[DFT (r2SCAN)] Cs2ZnSi in Cmcm, No. 63: magnetic moment = 0.00 μB/atom
[DFT (r2SCAN)] V2PtGe in P4/mmm: magnetic moment = 0.00 μB/atom
[DFT (r2SCAN)] monoclinic KErW2O8 (remark: 4f moments left out): magnetic moment = 0.00 μB/atom
[DFT (r2SCAN)] Np2BrF6 in C2/m, No. 12: magnetic moment = 0.78 μB/atom